First-principles data

At the r2SCAN level, AcIr3Ga2 in P6/mmm shows a magnetic moment per formula unit of 0.00 μB. At the r2SCAN+rVV10 level, Au2SrO4 in #88 shows a magnetic moment of 0.00 μB per formula unit.